LaRu2SiAs in I4mm, No. 107, +1% (001) biaxial strain
functional: DFT-HSE06
DOS within ~0.2 eV of EF: 0.321 states/eV per atom

NiCu4 in I4/m, No. 87, +1.2% (001) biaxial strain
functional: AM05
DOS within ~0.2 eV of EF: 0.425 states/eV per atom
ΔE vs. the undeformed cell: 1.499 meV/atom
average of the two in-plane principal stresses (tension taken as positive): 1.704 GPa